Calculated properties

Au8 Ga1 (space group Immm) was studied in r2SCAN meta-GGA, where its reflectance at 450 nm equals 47 %, its reflectance at 550 nm equals 63 %, its reflectance at 633 nm equals 82 % and its reflectance at 650 nm equals 83 %. Cu1 Ir1 Sn4 (space group I4₁/amd) was studied in r2SCAN meta-GGA, where its reflectance at 450 nm equals 58 %, its reflectance at 550 nm equals 66 %, its reflectance at 633 nm equals 65 % and its reflectance at 650 nm equals 64 %. Rh4 Sr3 Zn4 (space group I4̄3m) was studied in r2SCAN meta-GGA, where its reflectance at 450 nm equals 54 %, its reflectance at 550 nm equals 57 %, its reflectance at 633 nm equals 63 % and its reflectance at 650 nm equals 63 %. Within r2SCAN meta-GGA, Al1 Mn3 Ti2 (space group P6₃/mmc) is found to have a reflectance at 450 nm of 53 %, a reflectance at 550 nm of 56 %, a reflectance at 633 nm of 59 % and a reflectance at 650 nm of 59 %. Ta1 Ti1 V4 (space group F4̄3m) was studied in r2SCAN meta-GGA, where its reflectance at 450 nm equals 60 %, its reflectance at 550 nm equals 67 %, its reflectance at 633 nm equals 64 % and its reflectance at 650 nm equals 63 %. Within r2SCAN meta-GGA, La3 Pd8 Zn1 (space group R3m) is found to have a reflectance at 450 nm of 50 %, a reflectance at 550 nm of 50 %, a reflectance at 633 nm of 50 % and a reflectance at 650 nm of 51 %. Within r2SCAN meta-GGA, Ga2 La1 Ru2 (space group I4/mmm) is found to have a reflectance at 450 nm of 49 %, a reflectance at 550 nm of 51 %, a reflectance at 633 nm of 50 % and a reflectance at 650 nm of 50 %. Ba2 Ga2 Rh1 (space group C2/m) was studied in r2SCAN meta-GGA, where its reflectance at 450 nm equals 51 %, its reflectance at 550 nm equals 51 %, its reflectance at 633 nm equals 55 % and its reflectance at 650 nm equals 55 %.